First-principles data

Formula  Space group  Theory  Result
cubic In$_4$As$_3$P  P$\bar{4}$3m  PBE+D3(BJ)  unit cell volume 224.2 Å³; number of formula units Z 1
monoclinic In$_4$BNP$_4$  Cm  GGA-PBEsol  unit-cell volume (20 atoms) 399.4 Å³
CaZnAl  F-43m  PET-MAD-S 1.6 (machine-learned potential)  cell volume 289.0 Å³; number of formula units Z 4
tetragonal BaYAs  I4/mmm  PET-OMat-S (machine-learned potential)  unit cell volume (Z = 4) 350.5 Å³
orthorhombic W$_3$SeO$_{12}$  Pmm2  PET-MAD-S 1.6 (machine-learned potential)  volume of the conventional unit cell 216.6 Å³; number of atoms in the cell 16
ZrAuCu3Ni  R3m  GGA-PBEsol  conventional cell volume (hexagonal axes, Z = 3) 240.9 Å³; volume per atom 13.38 Å³
tetragonal Sn$_2$GeSi  P$\bar{4}$m2  PET-MAD-S 1.6 (machine-learned potential)  conventional cell volume 112.6 Å³; number of formula units Z 1
tetragonal ordered Mg$_{0.5}$Zn$_{0.5}$Te  P$\bar{4}$m2  HSEsol  volume of the unit cell (4 atoms) 121.9 Å³
trigonal TiReSeTe$_3$  P3m1  r2SCAN+rVV10  unit cell volume 152.1 Å³; number of atoms in the cell 6; volume per atom 25.35 Å³
hexagonal Mn$_3$Cu$_7$Sb$_3$  P6$_3$/m  GGA-PBE  unit cell volume 392.1 Å³; number of formula units Z 2; volume per atom 15.08 Å³
CsCdTlP2  C2/m  r²SCAN  unit cell volume (Z = 4) 642.8 Å³; volume per atom 32.14 Å³
monoclinic Na$_2$LaSbTeS$_3$  Pm  PET-OMAD-S (machine-learned potential)  unit cell volume 205.5 Å³; number of atoms in the cell 8
trigonal SrTlO$_6$Cl  P312  HSE  cell volume (9 atoms) 122.7 Å³
orthorhombic Ti$_4$AlC$_2$O  Amm2  r²SCAN  volume of the conventional unit cell 189.6 Å³; number of formula units Z 2
ScTaO4  P-4m2  PBE+U  unit cell volume 64.76 Å³; number of atoms in the cell 6; volume per atom 10.79 Å³
rhombohedral LiSnF$_3$  R3m  LDA  conventional cell volume (hexagonal axes) 182.5 Å³; number of formula units Z 3
orthorhombic PdPtCd$_4$Mg$_2$  Pmm2  GGA-PBE  volume of the unit cell (8 atoms) 151.1 Å³
orthorhombic KTaB$_2$O$_6$  Cmc2$_1$  r²SCAN  cell volume V (40 atoms) 585.6 Å³; volume per atom 14.64 Å³
In4Cl3Br  P4/mmm  GGA-PBEsol  volume of the conventional unit cell 213.4 Å³; number of formula units Z 1
3R-CuCNS  -  r2SCAN-L  unit cell volume (hexagonal axes) 204.7 Å³; number of formula units Z 3
ilmenite ZnSnO$_3$  -  rigid-ion Morse (force field)  unit-cell volume (hexagonal axes) 336.6 Å³; number of formula units Z 6
monoclinic Pd$_5$Zn  C2/m  HISS  unit-cell volume 176.4 Å³; number of formula units Z 2; volume per atom 14.70 Å³
SiSn  F-43m  LDA  unit cell volume (8 atoms) 207.1 Å³
monoclinic ordered Sr$_{0.5}$Ca$_{1.5}$Ge$_3$  Pm  GGA-PBEsol  volume of the conventional unit cell (10 atoms) 277.8 Å³
trigonal ordered In$_{0.5}$Ga$_{0.5}$S$_{0.25}$Se$_{0.75}$  P3m1  MACE-MPA-0+D3(BJ) (machine-learned potential)  unit cell volume (8 atoms) 213.8 Å³
orthorhombic SnSi$_2$Ge$_3$  C222$_1$  GFN1-xTB (tight binding)  cell volume V 585.9 Å³; number of atoms in the cell 24; volume per atom 24.41 Å³
hexagonal Ba$_2$TeS  P6$_3$/mmc  r2SCAN+rVV10  cell volume V 302.1 Å³; number of formula units Z 2
tetragonal BaPbTiSnO$_6$  P4$_2$/mmc  GGA-PBE  volume of the unit cell (20 atoms) 270.0 Å³
CuClI  P-1  GGA-PBEsol  unit cell volume (Z = 2) 153.8 Å³
rhombohedral PdHf$_8$Sb$_4$Te$_8$  R$\bar{3}$m  r²SCAN  unit cell volume (hexagonal axes, Z = 3) 1712 Å³
HfTi2Mo2N5  R-3m  GGA-PBEsol  cell volume (hexagonal axes, 30 atoms) 298.4 Å³; volume per atom 9.946 Å³
tetragonal SrTi$_2$Ir$_2$  I4/mmm  r²SCAN  cell volume V 201.8 Å³; number of atoms in the cell 10; volume per atom 20.18 Å³